Simulation summary

Sn2Te5 (C2/m), (100) surface, ending in SnTe over Te, from the bulk band edges
functional: HSE06
surface ionization energy: 4.5 eV

AgZn2AlTe4 (I-42m), point defect N_Te
functional: DD-RSH-CAM
transition level above valence band (0/-1): 0.05 eV
transition level below conduction band (0/-1): 2.45 eV